Formula & Space group & Functional & Remark & Result \\
\hline
Sc6AsS5 & C2/m, #12 & DFT (r2SCAN) & - & unit cell volume (Z = 2) 435.6 Å³; volume per atom 18.15 Å³ \\
AuNCO & Cmcm, #63 & rVV10 & - & unit cell volume 254.0 Å³; number of atoms in the cell 16 \\
IrAl2 & Fm-3m, #225 & DFT (r2SCAN) & - & unit cell volume (Z = 4) 200.3 Å³; volume per atom 16.69 Å³ \\
NaBCl4 & Cmcm, #63 & DFT-PBEsol & - & unit cell volume 579.5 Å³; number of atoms in the cell 24 \\
IrRh2Pt12 & I4/m & DFT-PBEsol & - & unit cell volume 442.4 Å³; number of formula units Z 2; volume per atom 14.75 Å³ \\
As3SeCl & P31m, #157 & r²SCAN+rVV10 & - & unit cell volume (15 atoms) 409.8 Å³ \\
SnHgSe2 & R-3m, #166 & DFT-PBEsol & - & unit cell volume (hexagonal axes, Z = 3) 291.2 Å³ \\
CsTlTe & P3m1 & DFT-PBEsol & - & unit cell volume (3 atoms) 131.2 Å³ \\
CaMgZn2Al2 & P-3m1 & DFT-PBEsol & - & unit cell volume (6 atoms) 116.3 Å³ \\
Li2AlGaSe2Te2 & P1, #1 & PET-OMAD-S (machine-learned potential) & - & unit cell volume 414.7 Å³; number of formula units Z 2 \\
Y2IrCoZn & Imm2, #44 & PET-OMat-S (machine-learned potential) & - & unit cell volume 194.0 Å³; number of atoms in the cell 10 \\
Sr2CaBi2Cu2O8 & Ccc2 & r²SCAN+U+rVV10 & - & unit cell volume 904.2 Å³; number of formula units Z 4 \\
ordered In0.5Ga0.5N & P-4m2, #115 & DFT (LDA) & - & unit cell volume 51.70 Å³; number of atoms in the cell 4 \\
LaSiBO5 & P31, #144 & r²SCANh & - & unit cell volume 275.5 Å³; number of formula units Z 3 \\
CGeSi8 & R3m & DFT-PBEsol & - & unit cell volume (hexagonal axes, Z = 3) 548.5 Å³ \\
BaCuSeF & P4/nmm, #129 & DFT-PBEsol & - & unit cell volume (Z = 2) 157.8 Å³ \\
VCrB4 & R-3m & DFT (r2SCAN) & - & unit cell volume (hexagonal axes, Z = 6) 279.7 Å³ \\
Sr3Ta5O15 & P4/mbm, #127 & hybrid DFT (HSE06) & - & unit cell volume (46 atoms) 611.8 Å³ \\
ScZrPtPd & F-43m, #216 & DFT-PBEsol & - & unit cell volume 284.1 Å³; number of formula units Z 4 \\
GaCdInO4 & R3m, #160 & DFT (LDA) & - & unit cell volume (hexagonal axes, Z = 3) 260.9 Å³ \\
SrGaAlTe4 & P4/nbm, #125 & optB88-vdW & - & unit cell volume 473.8 Å³; number of atoms in the cell 14 \\
MnCo3 & Pm-3m, #221 & DFT (LDA) & doubtful & unit cell volume 38.59 Å³; number of atoms in the cell 4; volume per atom 9.648 Å³ \\
AlB2N2P & I-4m2, #119 & PET-OMAD-S+D3(BJ) (machine-learned potential) & - & unit cell volume 110.2 Å³; number of atoms in the cell 12 \\
WNb & R-3m, #166 & DFT-PBEsol & - & unit cell volume (hexagonal axes, 6 atoms) 101.7 Å³ \\